When tetragonal AlTiSe [P4/nmm, tetragonal] is calculated with HSE06 (remark: without LO-TO splitting), the highest optical phonon frequency at Γ is 434 cm^-1.

When tetragonal Sc2MgSe4 [I-4, tetragonal] is calculated with PBEsol (remark: without LO-TO splitting), the highest optical phonon frequency at Γ is 296 cm^-1.

We ran rVV10 on trigonal TiZrHfO6 [P3m1, trigonal] (remark: without LO-TO splitting) and found that its highest optical phonon frequency at Γ is 564 cm^-1.

We ran PET-MAD-S 1.6 (machine-learned potential) on orthorhombic PtNb [Amm2, orthorhombic] (remark: without LO-TO splitting) and found that its highest optical phonon frequency at Γ is 215 cm^-1.